tetragonal PbZrO4 (lead zirconium oxide) (I4_1/a), V_O, μi fixed by the host's decomposition phases | r2SCAN with HSE06 band edges (remark: further charges may be stable) | formation energy with Fermi level in mid gap: 0.09 eV
rhombohedral LaNiCuGa intermetallic (R3m), -1.5% [1-100] uniaxial strain | PBEsol | volume: 18 Å³/atom
wurtzite GaN (P63mc), Fe on Ga's site next to Sc on Ga's site | HSE06 | transition level above valence band (+1/0): 0.01 eV | transition level below conduction band (+1/0): 3.18 eV | transition level above valence band (0/-1): 2.71 eV | transition level below conduction band (0/-1): 0.49 eV
monoclinic Ba6Au3In intermetallic (P2_1/m) | r2SCAN | energy of formation: -0.6 eV/atom
tetragonal LaMnRuSi2 (lanthanum manganese ruthenium silicide) (I-4m2) | r2SCAN | field gradient Vzz (Si): 2.92 ×10²¹ V/m² | field gradient's asymmetry (Si): 0.09
tetragonal Ca2Pd4ZnSn3 intermetallic (P-4m2) | r2SCAN | width of hyperbolic range: 0.00 eV | mean interband ε2 from 800 to 2500 nm: 33
tetragonal Ta5Pd3Se (tantalum palladium selenide) (P4/nmm) | r2SCAN | density: 13.77 g/cm³ | energy above competing phases: 8 meV/atom | cohesive energy: 6.49 eV/atom | states at Fermi level: 0.49 per eV per atom
trigonal ZrHf3C2Sb2 (P3m1), 121Sb nuclear gamma resonance (NGR) spectrum | r2SCAN | mean isomer shift against InSb: 0.49 mm/s
skutterudite Os4CeP12 | RPBE | net moment: 0.0 μB/atom
MgO(100) covered by Au(111), coincidence cell 2 | r2SCAN+rVV10 | shortest distance across: 2.91 Å | interface dipole: 1.23 eV
monoclinic Na2AgPdO4 (sodium silver palladium oxide) (P2/m) | r2SCAN shifted to the HSE06 gap | refractive index at 589 nm (at 21° from a): 2.27 | refractive index at 589 nm (at 49° from c): 4.03 | refractive index at 589 nm (along b): 6.00
BaCu4P2 (Cmmm) | MS-PBEl | density of states within about 0.2 eV of the Fermi level: 0.352 states/eV per atom
CoGaAlO4 (P4122) | HSE06 | sizes of the largest moments within atomic spheres (Co): 2.52 μB
cubic YV2Al20 intermetallic (Fd-3m), (110) surface plane, terminated by 5 Al over 2 Al and, on the other side, terminated by YVAl5 over 5 Al | r2SCAN | mean surface energy: 1.29 J/m² | mean tensile surface stress averaged over directions: 1.5 N/m
cubic Co2ZnGe (cobalt zinc germanide) (Fm-3m) | r2SCAN | density: 9.22 g/cm³ | energy above competing phases: 50 meV/atom | cohesive energy: 3.73 eV/atom | states at Fermi level: 0.34 per eV per atom
tetragonal V5Mn4Fe intermetallic (P4/mmm) | r2SCAN | volume: 13 Å³/atom
Ru2HfGe (Fm-3m) | r2SCAN | electrons per atom (filled shells, Ru 4d): 7.5 | band centre from the Fermi level (filled shells, Ru 4d): -3.22 eV | electrons per atom (filled shells, Hf 5d): 2.9 | band centre from the Fermi level (filled shells, Hf 5d): -3.80 eV | electrons per atom (filled shells, Ge 4s): 1.3 | band centre from the Fermi level (filled shells, Ge 4s): -10.45 eV
tetragonal PaAcSi2O8 (I-4m2) | r2SCAN+SOC | r2SCAN gap with the coupling: 2.62 eV
monoclinic In4CaSrSb2As2 (P2_1/m) | HSE06+D3 | computed least direct gap: 0.47 eV | energy above competing phases: 18 meV/atom
Nb2PdTe6 (C2/m), spin-orbit: if heavy | Eliashberg theory (on r2SCAN's linear response, with PBEsol's spin-orbit correction) | superconducting temperature by isotropic Eliashberg theory: 2.2 K | superconducting temperature by anisotropic Eliashberg theory in r2SCAN, with any correction for spin-orbit coupling: 2.8 K | electron-phonon coupling λ: 0.89 | logarithmic mean energy of the phonons that couple in r2SCAN, with any correction for spin-orbit coupling: 4.5 meV | Sommerfeld coefficient γ in r2SCAN, with any correction for spin-orbit coupling: 12.11 mJ/(mol K²) | London penetration depth without defects in r2SCAN, with any correction for spin-orbit coupling: 158 nm
orthorhombic MgNi5 intermetallic (Cmmm) | PBEsol | net moment: 0.3 μB/atom
orthorhombic Ba4SeTe3 (Pmmm) | MACE-MPA-0 (machine-learned potential) | shear modulus (Hill average): 19.13 GPa | Young's modulus (Hill average): 47.57 GPa | Poisson's ratio (Hill average): 0.243 | longitudinal speed of sound in a polycrystal: 3.383 km/s | transverse speed of sound in a polycrystal: 1.970 km/s | elastic Debye temperature: 186.3 K
tetragonal MgIn2Te4 (magnesium indium telluride) (I-4) | r2SCAN+rVV10 | rms displacement at 298 K (Mg, c): 0.143 Å | rms displacement at 298 K (Mg, perpendicular to c): 0.138 Å | rms displacement at 298 K (In, c): 0.126 Å | rms displacement at 298 K (In, perpendicular to c): 0.135 Å | rms displacement at 298 K (Te, c): 0.127 Å | rms displacement at 298 K (Te, perpendicular to c): 0.129 Å
monoclinic YNiO3 (yttrium nickel oxide) (P2_1/c) | r2SCAN+U | shear modulus: 88 GPa | Young's modulus: 229 GPa